First-principles data

* 1T-HfSe2 (P-3m1), sheet, 4 layers: LDA (VWN) computed bandgap 0.2 eV; vs measured: bulk HfSe2 (P-3m1): band gap 1.1 eV
* Ti4Ni9Pd3 (P-3m1): r²SCAN computed bandgap 0.0 eV